Calculated properties

According to DFT-PBEsol, Sc3CdC (space group Pm-3m) (remark: the magnetic order is undecided) has a net magnetisation of 0.78 μB per formula unit.

According to DFT-r2SCAN, RbLi(NO3)2 (space group P2_1) has a net magnetisation of 0.00 μB per formula unit.

According to DFT-r2SCAN, Sr2Ti2Ta3Fe4Sb5S2 (space group I-4m2) has a net magnetisation of 0.00 μB per formula unit.

At the DFT-r2SCAN level, CaNi2SiH (space group Cmcm) shows a net magnetisation of 0.00 μB per formula unit.

According to DFT-PBE, calcite-type GaBO3 (space group R-3c) has a net magnetisation of 0.00 μB per formula unit.

At the DFT-PBEsol level, ZrPd3 (space group Pm-3m) shows a net magnetisation of 0.00 μB per formula unit.

According to DFT-PBE, Ba2Ir (space group P-3m1) has a net magnetisation of 0.00 μB per formula unit.

According to optB86b-vdW, TaNbS4 (space group P2/m) has a net magnetisation of 0.00 μB per formula unit.

At the DFT-r2SCAN level, ZrReP (space group P-62m) shows a net magnetisation of 0.00 μB per formula unit.

According to WC, TiVO4 (space group Pnc2) has a net magnetisation of 1.00 μB per formula unit.

According to r²SCAN+rVV10, MnIn2Se2S2 (space group R3m) has a net magnetisation of 0.00 μB per formula unit.

According to r²SCAN0, Sr24Hf5TiO36 (space group P-3) has a net magnetisation of 0.00 μB per formula unit.

According to DFT-r2SCAN, CaMg3O4 (space group R-3m) has a net magnetisation of 0.00 μB per formula unit.

At the r²SCAN+U level, Hg2VF8 (space group C2/m) shows a net magnetisation of 0.00 μB per formula unit.

According to DFT-r2SCAN, Ga2IrO5 (space group R-3m) (remark: the magnetic order is undecided) has a net magnetisation of 0.20 μB per formula unit.

According to DFT-PBEsol, HfZr2Ge (space group P4_2/n) has a net magnetisation of 0.00 μB per formula unit.

At the DFT-r2SCAN level, Nb10Mo2Sb4H (space group P-4m2) shows a net magnetisation of 0.00 μB per formula unit.

At the r²SCAN+rVV10 level, Ag3ZrCl8 (space group C222) shows a net magnetisation of 0.35 μB per formula unit.

According to DFT-r2SCAN, wurtzite-derived Zn2PN3 has a net magnetisation of 0.00 μB per formula unit.

According to DFT-r2SCAN, LiMnAsO5 (space group P-1) (remark: other calculations of this phase find no net moment) has a net magnetisation of 2.99 μB per formula unit.

According to rVV10, 1T-NiTe2 (space group P-3m1) has a net magnetisation of 0.00 μB per formula unit.

According to r²SCAN+D3(BJ)-ATM, Ti4CuAg5 (space group Amm2) (remark: another spin order may be lower) has a net magnetisation of 4.14 μB per formula unit.

According to DFT-r2SCAN, CoIrAg14 (space group Cmmm) (remark: another spin order may be lower) has a net magnetisation of 2.02 μB per formula unit.

According to DFT-r2SCAN, Na2CdS2 (space group P-4m2) has a net magnetisation of 0.00 μB per formula unit.